With RPA+ on HSE06's orbitals, we obtain for zirconium diffusing interstitially in Hf1 O2 (polar orthorhombic, +2 charge state, unpaired electrons: 2) (remark: The search reached its limit of time before it had tried every likely hop, so a lower path is likelier than usual; r2SCAN's barrier changed by +0.51 eV from the smaller supercell to the larger, so it may not be converged in the cell's size; If the spin changes on the way, to 0 unpaired electrons, the barrier in r2SCAN could be as low as 2.00 eV; If the spin changes on the way, to 0 unpaired electrons, the barrier in HSE06 could be as low as 2.05 eV; r2SCAN's value in the smaller cell, where this and the later corrections are taken, differs from the larger cell's by 0.40 eV; this method missed its lab check) a migration barrier (within the (0 1 0) plane) of 2.83 eV. With r²SCAN+rVV10, we obtain for C4H12Cl2CoN20 [P4nc] a mean Bader charge (Co) of 1.18 e, a mean Bader charge (C) of 1.68 e, a mean Bader charge (N) of -0.62 e, a mean Bader charge (H) of 0.50 e and a mean Bader charge (Cl) of -0.73 e. With r²SCAN+rVV10 shifted to the HSE06 gap, we obtain for K1 La1 Te4 [P4/nbm] a refractive index at 589 nm (across c) of 4.58 and a refractive index at 589 nm (along c) of 2.79. Calculations on Ni1 P1 Ti1 [Pnma] with r2SCAN yield a net moment of 0.00 μB per atom. Calculations on F10 Sb2 Sr1 [Cc] with r²SCAN+rVV10 yield an exfoliation energy without relaxing the layer of 59.2 meV/Å², a layer spacing in the crystal of 7.99 Å and a shortest contact between layers of 2.78 Å. With r2SCAN, we obtain for Se6 Sn2 Zr1 [R-3] (remark: doubtful: it includes the strain energy of another functional's geometry) an energy of formation of -0.75 eV per atom. With r2SCAN, we obtain for dilute-limit Y incorporation in Al8 Mo3 [C2/m] (remark: it replaces Al) a heat of solution at saturation of 2.05 eV and a change of volume of 14.8 Å³ per solute atom. Calculations on Al2 C2 Cr3 V1 [P3m1] with r2SCAN yield an electrons per atom (filled shells, V 3d) of 3.9, a band centre from the Fermi level (filled shells, V 3d) of -2.59 eV, an electrons per atom (filled shells, Cr 3d) of 5.1, a band centre from the Fermi level (filled shells, Cr 3d) of -2.66 eV, an electrons per atom (filled shells, Al 3p) of 2.2 and a band centre from the Fermi level (filled shells, Al 3p) of -3.70 eV. With HSE06+D3, we obtain for SiSSe [Ima2] (+1% biaxial strain in the (010) plane) a longest distance from Se to its first shell of neighbours of 2.271 Å. Calculations on Br8 Cs1 La1 Zn2 [R-3] with r²SCAN+rVV10 shifted to the HSE06 gap yield an onset of direct absorption at 1 per μm of 4.43 eV, a calculated onset above band gap of 0.17 eV, an onset of direct absorption at 10 per μm of 5.25 eV, a direct absorption at 589 nm of 0.00 per μm and an efficiency of an ideal solar cell 0.5 μm thick by direct absorption of 0.0 %. Calculations on Co1 Cr1 O4 [Cmcm] with r²SCAN+U yield an elastic constant (C11) of 219 GPa, an elastic constant (C12) of 59.3 GPa, an elastic constant (C13) of 64.9 GPa, an elastic constant (C22) of 121 GPa, an elastic constant (C23) of 34.3 GPa and an elastic constant (C33) of 107 GPa. Calculations on Al2 Ga1 N3 [Cm] with r2SCAN yield a lattice thermal conductivity along a at 300 K by the Boltzmann equation in r2SCAN of 110.29 W/(m K), a lattice thermal conductivity along b at 300 K by the Boltzmann equation in r2SCAN of 156.03 W/(m K), a lattice thermal conductivity along c at 300 K by the Boltzmann equation in r2SCAN of 116.50 W/(m K), a free path beyond which half of the heat is carried at 300 K by the Boltzmann equation in r2SCAN of 624.0 nm, a mean lattice thermal conductivity with one isotope of each element at 300 K by the Boltzmann equation in r2SCAN of 134.62 W/(m K) and a share of the heat-carrying phonons' scattering that is by four-phonon collisions at 300 K by the Boltzmann equation in r2SCAN of 1.9 %.